DFT results

[optB86b-vdW] Pd3Si (Pnma): unit cell volume = 232.5 Å³, number of formula units Z = 4
[r2SCAN] intermetallic ScAg2Ga2 (R-3m): unit cell volume (hexagonal axes) = 266.1 Å³, number of formula units Z = 3, volume per atom = 17.74 Å³
[r2SCAN] BaV(BF4)F6 (Pnma): unit cell volume = 806.5 Å³, number of atoms in the cell = 52
[PBEsol] In2GeS5 (P1): unit cell volume (8 atoms) = 218.1 Å³, volume per atom = 27.26 Å³
[PBEsol] BaCoSe2O8 (C2/m) (remark: doubtful: the cell isn't fully relaxed): unit cell volume (24 atoms) = 356.7 Å³
[rVV10] Hf3S4Te2 (P3m1): unit cell volume = 229.1 Å³, number of atoms in the cell = 9
[MACE-MPA-0 (machine-learned potential)] intermetallic Ag5Au (Pmmm): unit cell volume = 108.0 Å³, number of formula units Z = 1, volume per atom = 17.99 Å³
[r2SCAN] intermetallic Ni2Cu2Sn3 (Amm2): unit cell volume = 236.2 Å³, number of formula units Z = 2
[PBEsol] GaAl4As5 (I-4m2): unit cell volume = 457.6 Å³, number of formula units Z = 2, volume per atom = 22.88 Å³
[r2SCAN] Li6NbPS8 (Pm): unit cell volume = 332.3 Å³, number of formula units Z = 1, volume per atom = 20.77 Å³
[r2SCAN] intermetallic Ta3In (P4/mmm): unit cell volume = 74.92 Å³, number of formula units Z = 1
[LDA] carbon diselenide (Pbcn): unit cell volume (12 atoms) = 304.2 Å³
[r2SCAN+rVV10] copper cadmium hafnium telluride (Cu2CdHfTe4) (P-42m): unit cell volume = 233.3 Å³, number of formula units Z = 1, volume per atom = 29.16 Å³
[PBEsol] AlIn2GaTe3Se (Immm): unit cell volume = 413.4 Å³, number of formula units Z = 2
[PBEsol] Co4Al4Si3Ge (I4mm): unit cell volume = 317.1 Å³, number of formula units Z = 2
[r2SCAN] yttrium aluminum nitride (Y6Al2N) (Fm-3m): unit cell volume (36 atoms) = 887.0 Å³
[PBEsol] intermetallic PtAu (P-6m2): unit cell volume (2 atoms) = 31.97 Å³
[N12] intermetallic MgTiZn (P4/nmm): unit cell volume (Z = 2) = 103.2 Å³, volume per atom = 17.20 Å³
[PBE+D3(BJ)] TiSSe (P3m1): unit cell volume = 57.96 Å³, number of atoms in the cell = 3
[LDA] wurtzite aluminum arsenide (P63mc): unit cell volume = 89.51 Å³, number of atoms in the cell = 4, volume per atom = 22.38 Å³
[r2SCAN] HfOsGe (P-62m): unit cell volume = 146.6 Å³, number of atoms in the cell = 9
[PET-MAD-S 1.6+D3(BJ) (machine-learned potential)] ordered Ga0.5Al0.5As (P3m1): unit cell volume (4 atoms) = 90.17 Å³, volume per atom = 22.54 Å³
[r2SCAN] PbHClF2 (P21/m): unit cell volume = 155.0 Å³, number of atoms in the cell = 10
[PBEsol] intermetallic InSn3Bi (P21/m): unit cell volume (10 atoms) = 271.9 Å³